DFT (PBEsol) gives Mg3LuTi2N3O3 (C2/m) a θ_D from elastic constants of 747.1 K.
DFT (PBEsol) predicts that WRh2Al (P4/mmm) has a θ_D from elastic constants of 475.5 K.